Crystal; Symmetry; Theory; Remark; Result
Yb2Ni4SnPb; P4/mmm, no. 123; PET-OMat-S (machine-learned potential); -; "unit cell volume (Z = 2) 278.0 Å³; volume per atom 17.38 Å³"
K2YCuSe3; P21/m, no. 11; HSE06; -; volume of the unit cell (28 atoms) 804.2 Å³
La2CoSnO6; Fm-3m, no. 225; PBE; -; "cell volume V 522.5 Å³; number of formula units Z 4"
Ni2ZnGa; Pmm2; r2SCAN; -; "unit cell volume (Z = 3) 166.3 Å³; volume per atom 13.86 Å³"
Ag7Cu; C2/m, no. 12; GFN1-xTB (tight binding); -; "conventional cell volume 293.2 Å³; number of formula units Z 2"
mercury(I) tungstate; Pc, no. 7; HSE06; -; "cell volume V 235.1 Å³; number of atoms in the cell 14; volume per atom 16.79 Å³"
Ni2InSb; Pmn21, no. 31; PET-OMat-S (machine-learned potential); -; "volume of the unit cell (Z = 2) 135.7 Å³; volume per atom 16.96 Å³"
AgGeSb; P63mc, no. 186; LDA; -; "unit-cell volume 131.7 Å³; number of atoms in the cell 6; volume per atom 21.96 Å³"
WCo4Al; F-43m; HSE03; doubtful: the cell isn't fully relaxed; "volume of the unit cell 306.9 Å³; number of formula units Z 4; volume per atom 12.79 Å³"
Ag4(AsO4)Cl; I-4, no. 82; r2SCAN+rVV10; -; "unit cell volume 324.8 Å³; number of formula units Z 2"
copper(II) metavanadate; P-1, no. 2; r2SCANh; -; "unit cell volume 110.3 Å³; number of formula units Z 1"
Pb2HfSnO6; R3, no. 146; HSE06; -; "cell volume (hexagonal axes, 30 atoms) 419.1 Å³; volume per atom 13.97 Å³"